Within r2SCAN+rVV10, the 151Eu Mössbauer effect in Bi$_{2}$Eu (Cmcm) is found to have an isomeric shift of Eu referred to EuF$_{3}$ of -10.2 mm/s, a quadrupolar coupling constant at the Eu nucleus of 1.15 mm/s, a Eu-site V$_{zz}$ of 0.92 ×10²¹ V/m² and a η of the EFG at Eu of 0.85.